Simulation summary

According to r2SCAN, CaNiSi2 (space group R-3m) has a Drude plasma energy ħΩ_p of 4.82 eV, a square root of the mean-square Fermi velocity of 7.52 ×10⁵ m/s, a ρ_0λ product of 16.4 ×10⁻¹⁶ Ω m², a minimum plasma frequency of 3.75 eV, a largest principal plasma frequency of 5.27 eV and a resistivity × MFP along the best axis of 14.1 ×10⁻¹⁶ Ω m².